Computed values

| Formula | Space group | Theory | Remark | Result |
|---|---|---|---|---|
| CaBeSiS4 | I-4, no. 82 | PBE | - | unit cell volume 296.9 Å³; number of formula units Z 2 |
| Lu2NiSn6 | Cmmm, no. 65 | r2SCAN | - | cell volume V (Z = 2) 420.1 Å³ |
| CrRuCuIn | P4mm | PBEsol | not the ground state | cell volume 58.88 Å³; number of atoms in the cell 4 |
| SrCaGaTaO6 | I-4 | MACE-MPA-0 (machine-learned potential) | - | unit cell volume 247.0 Å³; number of atoms in the cell 20 |
| LiMgBN2 | I-4m2, no. 119 | PBEsol | - | volume of the unit cell 126.3 Å³; number of atoms in the cell 10; volume per atom 12.63 Å³ |
| half-Heusler ZrNiPb | - | r2SCAN | - | unit cell volume 237.8 Å³; number of formula units Z 4 |
| NaAg3TiSe4 | P-43m, no. 215 | SCAN | - | unit cell volume 238.1 Å³; number of atoms in the cell 9; volume per atom 26.46 Å³ |
| Zn2Pb2Bi3As | C2, no. 5 | PBEsol | - | unit cell volume 524.7 Å³; number of formula units Z 2 |
| Sc2Al | P6_3/mmc, no. 194 | r2SCANh | - | volume of the unit cell 127.7 Å³; number of atoms in the cell 6 |
| CdAl4P4Te | R3m, no. 160 | SevenNet-0 (machine-learned potential) | - | cell volume (hexagonal axes, 30 atoms) 690.1 Å³; volume per atom 23.00 Å³ |
| BaPdSiGe2 | I4mm, no. 107 | PBEsol | - | unit cell volume 204.3 Å³; number of atoms in the cell 10 |
| TiV2TaC4 | P2/m | PBEsol | - | cell volume (8 atoms) 76.69 Å³ |
| Ba3Fe2RhO9 | P63mc | r2SCANh | - | cell volume V (Z = 2) 388.2 Å³; volume per atom 12.94 Å³ |
| CdTeI6 | R-3, no. 148 | r2SCAN+rVV10 | - | conventional cell volume (hexagonal axes, 24 atoms) 921.6 Å³ |
| body-centered cubic Co | - | PBEsol | - | unit-cell volume 21.07 Å³; number of atoms in the cell 2 |
| AlInPAs | Cm, no. 8 | revPBE+D3(BJ) | - | conventional cell volume 190.1 Å³; number of formula units Z 2 |
| AgCuF3 | P6_3/mmc, no. 194 | r2SCAN+U | - | unit cell volume (Z = 2) 139.6 Å³ |
| Ti2MoC | C2/m, no. 12 | PBEsol | - | unit cell volume (Z = 2) 103.3 Å³ |
| Zn3B7O13Cl | R3c | r2SCAN+rVV10 | - | unit cell volume (hexagonal axes) 1310 Å³; number of atoms in the cell 144; volume per atom 9.100 Å³ |
| CaReO3 | R-3c, no. 167 | r2SCAN | - | volume of the unit cell (hexagonal axes, Z = 6) 353.4 Å³ |
| In6P3As2Sb | P3m1, no. 156 | GFN1-xTB (tight binding) | - | conventional cell volume (12 atoms) 337.9 Å³ |
| Cd2HgSe3 | P3m1, no. 156 | PBEsol | - | cell volume V 171.1 Å³; number of atoms in the cell 6; volume per atom 28.52 Å³ |
| Sc2ZnAl | Cmmm, no. 65 | r2SCAN | - | conventional cell volume 150.8 Å³; number of atoms in the cell 8 |
| CaMgFeH6 | F-43m, no. 216 | PBEsol | - | unit-cell volume 294.1 Å³; number of formula units Z 4 |
| Sc5HfN5 | C2/m, no. 12 | HSE06 | - | volume of the conventional unit cell (Z = 2) 273.6 Å³ |
| α-TiNBr | Pmmn | vdW-DF-C09 | - | volume of the unit cell 105.5 Å³; number of atoms in the cell 6 |
| W15CrRh48 | Fmm2, no. 42 | r2SCAN | - | volume of the unit cell (Z = 4) 3589 Å³ |
| Cu2AlGaS4 | I-4 | PBE+D3(BJ) | - | unit-cell volume 295.8 Å³; number of atoms in the cell 16; volume per atom 18.49 Å³ |
| Al5P3S3 | Pmm2, no. 25 | r2SCAN | - | unit cell volume (Z = 1) 234.6 Å³ |
| beta-cristobalite SiO2 | I-42d | PBEsol | - | conventional cell volume (12 atoms) 183.9 Å³ |
| Ti4Ru3 | R-3 | PET-OMat-S (machine-learned potential) | - | cell volume V (hexagonal axes, Z = 6) 625.1 Å³ |
| Cd3CTe | Pmmm | PBE | - | unit cell volume 118.6 Å³; number of formula units Z 1 |